{"compound": "Zr2ZnP", "space_group": "Amm2", "method": "r2SCAN", "electric field gradient Vzz at Zn [×10²¹ V/m²]": 3.85, "EFG asymmetry (Zn)": 0.90, "Zn quadrupolar coupling constant CQ (absolute value) [MHz]": 11.4, "highest-frequency Zn NQR line [MHz]": 3.05, "electric field gradient Vzz at P [×10²¹ V/m²]": -1.90, "EFG asymmetry (P)": 0.35}
{"compound": "trigonal AlPO4(10-10)/tetragonal CdAs2(110) stack", "method": "r²SCAN+rVV10", "shortest interfacial contact distance [Å]": 2.14}
{"compound": "tetragonal Y4ScSe4", "space_group": "#87", "method": "r2SCAN", "d ln μ/d ln V of the magnetic moment μ": 1.36, "bulk modulus B [GPa]": 73.8}
{"compound": "Ce2MgN2Se2", "space_group": "C2/m", "method": "HSE06", "calculated energy gap [eV]": 1.66}
{"compound": "hexagonal BaZnGa", "space_group": "#187", "method": "r2SCAN", "remark": "the magnetic order is undecided", "magnetic moment [μB per atom]": 0.07}
{"compound": "rhombohedral cadmium carbodiimide", "space_group": "#166", "system": "hole transport", "method": "r²SCAN + spin-orbit coupling", "maximum power factor divided by relaxation time at 300 K [×10¹⁰ W/(m K² s)]": 56, "maximum power factor divided by relaxation time at 600 K [×10¹⁰ W/(m K² s)]": 110, "maximum power factor divided by relaxation time at 900 K [×10¹⁰ W/(m K² s)]": 150}
{"compound": "triclinic In2CrF5", "space_group": "#2", "method": "r²SCAN+U+rVV10", "vibrational free energy F_vib at T = 50 K [meV per atom]": 41, "vibrational free energy F_vib at T = 100 K [meV per atom]": 37, "vibrational free energy F_vib at T = 200 K [meV per atom]": 19, "vibrational free energy F_vib at T = 298 K [meV per atom]": -10, "vibrational free energy F_vib at T = 600 K [meV per atom]": -136, "vibrational free energy F_vib at T = 1000 K [meV per atom]": -362}
{"compound": "hexagonal Nb2Co3Ge", "space_group": "#194", "method": "r2SCAN", "volume [Å³/atom]": 13.7}
{"compound": "monoclinic NaSbI4", "space_group": "#12", "method": "HSE06", "calculated energy gap [eV]": 2.02}
{"compound": "orthorhombic Fe5RhPt4", "space_group": "#47", "method": "r2SCAN", "modulus of elasticity in shear [GPa]": 97.7, "Young's modulus [GPa]": 255, "transverse contraction ratio": 0.30, "density [g/cm^3]": 14, "bulk modulus B [GPa]": 216, "universal anisotropy index A^U": 0.74}
{"compound": "triclinic C12H8O3", "space_group": "#2", "method": "r²SCAN+rVV10", "elastic stiffness C44 [GPa]": 7.9, "elastic stiffness C55 [GPa]": 15.1, "elastic stiffness C66 [GPa]": 3.8, "elastic stiffness C14 [GPa]": -4.5, "elastic stiffness C15 [GPa]": 2.7, "elastic stiffness C16 [GPa]": -3.0}
{"compound": "tetragonal Ba4ZnBi4", "space_group": "#137", "method": "r²SCAN+rVV10", "volume [Å³/atom]": 40.9}
{"compound": "monoclinic BaCdTiSe4", "space_group": "#11", "method": "HSE06", "calculated Eg^dir [eV]": 2.528}
{"compound": "monoclinic Y2Ni2Ga", "space_group": "#15", "method": "r2SCAN", "formation energy per atom [eV per atom]": -0.56}
{"compound": "YMoN2", "space_group": "P-1", "system": "(111) surface", "method": "r2SCAN", "remark": "may be polar", "surface formation energy [J/m2]": 1.26}
{"compound": "monoclinic C2BiO3", "space_group": "#12", "method": "rev-vdW-DF2", "formation energy per atom [eV per atom]": -0.94}